Simulation summary

SrMnGa3 (Pm-3m) / r2SCAN meta-GGA / bulk elastic modulus 58 GPa
amorphous Si20Ge13S67 / HSE06 hybrid DFT (remark: a learned potential made the glass) / calculated E_gap (excl. tail states) 3.36 eV
Li2PaMoO6 (P-1) / r2SCAN meta-GGA / electron DOS mass m_de 6.6 m₀ / effective conduction band density of states (300 K) 4.2e+20 cm⁻³ / energy separation to the next conduction band of the same spin 0.00 eV / absolute energy difference between the majority- and minority-spin conduction band edges 0.34 eV / m_h* 3.1 m₀ / m_dh* 3.3 m₀
Y3RuRh (P2_1/c) / r2SCAN meta-GGA / ρ × λ (worst axis) 45.5 ×10⁻¹⁶ Ω m²